Task: estimate the r2SCAN result for SnPt4Mg3 (I4/mmm, tetragonal).
Answer: plasma frequency 5.59 eV, rms Fermi velocity 8.74 ×10⁵ m/s, resistivity times mean free path 15.4 ×10⁻¹⁶ Ω m², lowest plasma frequency 5.06 eV, highest plasma frequency 6.52 eV and resistivity times mean free path along best axis 11.9 ×10⁻¹⁶ Ω m²

Task: estimate the r2SCAN+rVV10 result for BiBr2Cl (C2/m, monoclinic).
Answer: hole density of states mass 2.4 m_e, effective density of valence states at 300 K 9.6e+19 per cm³ and distance to the next valence band 0.10 eV

Q: What does r2SCAN shifted to the HSE06 gap give for IrAgS2 (P6_3/mmc, hexagonal)?
A: The calculated onset above band gap is 0.30 eV, the onset of direct absorption at 10 per μm is 2.34 eV, the direct absorption at 589 nm is 0.00 per μm and the efficiency of an ideal solar cell 0.5 μm thick by direct absorption is 16.5 %.

Task: estimate the r2SCAN result for TiLiNaTeO6 (R3, rhombohedral).
Answer: calculated smallest direct gap 3.411 eV

Q: What does EAM (force field) give for CoAg2Cu2 (I4/mmm) (+1% biaxial strain in the (001) plane)?
A: The energy relative to the unstrained cell is 0.522 meV/atom and the mean in-plane stress, positive in tension is 0.557 GPa.

Q: What does r2SCAN+SOC give for bcc Ta (-1.5% biaxial (111) strain at constant perpendicular cell length)?
A: The resistivity times mean free path, ρλ (in the basal plane) is 4.244 10⁻¹⁶ Ω m², the resistivity times mean free path, ρλ (along c) is 4.196 10⁻¹⁶ Ω m², the energy relative to the unstrained cell is 12.07 meV/atom and the mean in-plane stress, positive in tension is -7.147 GPa.

Q: What does r2SCAN give for RbSc3In3(NO2)F20 (Pm)?
A: The formation energy is -3.10 eV/atom.

Task: estimate the r2SCAN result for Mn39Co34B27 metallic glass (remark: a learned potential made the glass).
Answer: density 7.038 g/cm³, mean coordination 11.865, mean bond length 2.451 Å and formation energy -0.058 eV/atom

Q: What does r2SCAN+U give for Rb2Mn(SeO4)2·6H2O (P2_1/c, monoclinic)?
A: The nearest neighbours (H–O) is 0.98 Å, the nearest neighbours (Se–O) is 1.64 Å, the nearest neighbours (Mn–O) is 2.14 Å and the nearest neighbours (Rb–O) is 2.88 Å.

Q: What does HSE06 give for the Mg 2p3/2 core level of ordered Mg0.5Zn0.5Se (I-42d, tetragonal)?
A: The binding energy from the valence band top is 48.97 eV.

Task: estimate the r2SCAN+rVV10 result for a (11-20)-oriented Th3Ca3F16 surface (P321, trigonal) (remark: may be polar).
Answer: surface energy 0.77 J/m2

Q: What does r2SCAN+rVV10 give for the TaSb2(001) [C2/m]/GeS2(001) [P2_1/c] interface (remark: this method failed a lab check: work of separation)?
A: The work of separation is 1.83 J/m².

Task: estimate the r2SCAN result for AgPt6Cr (P4/mmm, tetragonal).
Answer: sizes of spin moments (with spin-orbit coupling, Cr) 2.91 μB

Q: What does r2SCAN give for ordered Ba0.25Sr0.5Ca0.25 (F-43m, cubic)?
A: The electrons per atom (filled shells, Ba 5p) is 6.0 and the band centre from the Fermi level (filled shells, Ba 5p) is -14.57 eV.

Task: estimate the r2SCAN result for Al2GaPt8 (Immm, orthorhombic).
Answer: interband ε2 (0.5 eV) 91, interband ε2 (0.75 eV) 61, interband ε2 (1 eV) 43, interband ε2 (1.25 eV) 33, interband ε2 (1.5 eV) 29 and interband ε2 (2 eV) 25

Q: What does r2SCAN+rVV10 give for I-42m Cu2ZnGeS4(001) on P2/c YTaO4(001)?
A: The work of separation is 0.818 J/m², the shortest distance across is 2.11 Å and the interface dipole is 0.205 eV.

Task: estimate the r2SCAN+rVV10 result for BiHgSb (I4mm, tetragonal).
Answer: reflectance (450 nm) 79 %, reflectance (550 nm) 80 %, reflectance (633 nm) 78 % and reflectance (650 nm) 79 %

Q: What does optB86b-vdW give for ScRuNOF6 (Imm2)?
A: The formation energy is -2.41 eV/atom.

Task: estimate the PBEsol+U result for a neutral native O interstitial in PbPoMnO6 (P312, trigonal) (calculated in a cell of 27 atoms).
Answer: calculated gap between filled and empty levels 0.068 eV

Q: What does PBEsol+DMFT at 600 K with a fixed double counting give for MoNb3 (Fm-3m, cubic)?
A: The magnetic ions' share of the states at the poorer edge of the gap by DMFT, taken as 0 if there is no gap or a wide band sets it is 0.00 %.

Task: estimate the r2SCAN result for GaSrBa2 (P4/mmm, tetragonal).
Answer: quadrupole coupling size (Sr) 12.6 MHz, highest NQR line (Sr) 2.11 MHz, field gradient Vzz (Ga) -1.44 ×10²¹ V/m², field gradient's asymmetry (Ga) 0.00, quadrupole coupling size (Ga) 5.96 MHz and highest NQR line (Ga) 2.98 MHz

Task: estimate the HSE06 with spin–orbit coupling result for electrons in bütschliite K2CaC2O6.
Answer: Seebeck coefficient at 900 K (doping 1e+18 per cm³) -613 μV/K, Seebeck coefficient at 900 K (doping 1e+19 per cm³) -416 μV/K, Seebeck coefficient at 900 K (doping 1e+20 per cm³) -230 μV/K and Seebeck coefficient at 900 K (doping 1e+21 per cm³) -104 μV/K

Q: What does HSE06 give for H in an interstitial position in normal spinel In2MgS4?
A: The transition level above valence band (+1/-1) is 2.31 eV and the transition level below conduction band (+1/-1) is 0.44 eV.

Task: estimate the r2SCAN+rVV10 result for Cs3PbCd2Cl9 (P-3m1).
Answer: formation energy -1.85 eV/atom

Q: What does HSE06 give for C14H18CdO12S2 (P-1, triclinic)?
A: The calculated least direct gap is 3.78 eV and the calculated band gap with spin-orbit coupling is 3.68 eV.

Q: What does LDA give for AlInZr2C (P4/mmm, tetragonal)?
A: The density of states within about 0.2 eV of the Fermi level is 0.623 states/eV per atom.

Q: What does DD-RSH-CAM give for vanadium at the Zr position in β-ZrNBr?
A: The transition level above valence band (0/-1) is 1.31 eV and the transition level below conduction band (0/-1) is 1.59 eV.

Q: What does HSE06 give for Gd at the Hf position in HfTl2Se3 (P2_1/m, monoclinic) (remark: 4f levels left out)?
A: The transition level above valence band (0/-1) is 0.00 eV and the transition level below conduction band (0/-1) is 1.02 eV.

Q: What does r2SCAN give for ZnCaP2O7 (P2_1/c, monoclinic)?
A: The formation energy is -2.60 eV/atom.

Task: estimate the r2SCAN result for Ca2CuZn6 (P-3m1).
Answer: absorption of a small sphere in water (400 to 700 nm) 18 μm²/μm³ and absorption of a small sphere in water (700 to 1350 nm) 2.4 μm²/μm³

Q: What does r2SCAN give for AlGaZnTi (Pmmm, orthorhombic)?
A: The field gradient Vzz (Al) is 2.47 ×10²¹ V/m², the field gradient's asymmetry (Al) is 0.35, the quadrupole coupling size (Al) is 8.76 MHz and the highest NQR line (Al) is 2.57 MHz.

Q: What does r2SCAN give for a (001)-oriented TiYGe surface (I4/mmm, tetragonal) (outermost layer Y, subsurface Ge)?
A: The tensile surface stress averaged over directions is 0.8 N/m.